Calculated properties

Formula	Symmetry	Case	Method	Result
AuCrO4	P21/m	-	r2SCAN+U	mean Au spin magnetic moment including the spin polarization it induces 0.20 Bohr magnetons
Ir(111)/TaSi₂(0001) stack	-	-	r2SCAN+rVV10	ideal work of separation 5.99 J m-2; shortest nearest-neighbour distance across the interface 2.35 angstrom; V_CPD 1.34 eV
monoclinic C₂H₆Zn	P2₁/c	pressurized to 2 GPa	HSE06+D3	length of lattice vector a 3.723 angstrom; lattice parameter b 6.634 angstrom; cell parameter along the c axis 7.048 angstrom; volumetric mass density 2.081 g/cm^3; nearest-neighbor distance averaged over all atoms 1.184 angstrom
triclinic strontium germanate	P1̄	oxygen self-interstitial (Oᵢ), at the defect's most favorable μ limit	r2SCAN with HSE06 band edges	ΔE_f(q = +1) with the Fermi energy at the VBM 0.97 eV; ΔE_f(q = 0) with the Fermi energy at the VBM 2.14 eV; ΔE_f(q = -1) with the Fermi energy at the VBM 5.14 eV; ΔE_f(q = -2) with the Fermi energy at the VBM 7.42 eV